[r2SCAN] Sr₃CaIr₂O₉ in #14: cell volume (60 atoms) = 790.8 Å³
[r2SCAN+rVV10] Ba₇O₄I₆ in #8: cell volume (34 atoms) = 1183 Å³
[r2SCAN] Ba5(BO3)3F in Pnma: cell volume = 1167 Å³, number of formula units Z = 4, volume per atom = 16.21 Å³
[SevenNet-l3i5 (machine-learned potential)] Li₄AgF₅ in #139: cell volume = 224.4 Å³, number of formula units Z = 2
[PBEsol] MgYCu2Ga2 in P-3m1: cell volume = 102.0 Å³, number of atoms in the cell = 6
[r2SCAN] YScTiO₅ in #55: cell volume = 385.0 Å³, number of formula units Z = 4
[PBEsol] Mg₅HgO₆ in #10: cell volume = 123.2 Å³, number of atoms in the cell = 12
[r2SCAN] yttrium vanadate (YVO₄) in #36: cell volume = 275.5 Å³, number of formula units Z = 4
[PBEsol] Ta₃NbSn₂S₁₂ in #1: cell volume = 396.3 Å³, number of atoms in the cell = 18, volume per atom = 22.02 Å³
[HSE06] NiAl₄Ga in #123: cell volume (6 atoms) = 98.97 Å³
[r2SCAN] tetragonal SrHfO3 in I4/mcm: cell volume = 273.6 Å³, number of formula units Z = 4
[LDA] Cd₂HgZnSTe₃ in #38: cell volume = 468.9 Å³, number of formula units Z = 2, volume per atom = 29.30 Å³